Simulation summary

Q: What does GGA-PBEsol give for La$_2$PdNiPb$_2$ [P$\bar{6}$m2]?
A: The cell volume V (Z = 1) is 143.7 Å³ and the volume per atom is 23.95 Å³.

Q: What does optB88-vdW give for CoAg$_3$ [Pm$\bar{3}$m]?
A: The cell volume V is 65.27 Å³ and the number of formula units Z is 1.